Calculated properties

crystal  symmetry  system  theory  work function [eV]
B₂Rh₆Sn₅  P6̄2m  (0001) surface, Sn₂B termination above 3 Rh  DFT-r2SCAN  4.13
BSc₃Sn  Pm3̄m  (110) surface, a half-occupied layer of Sc termination above ScSnB  DFT-r2SCAN  2.47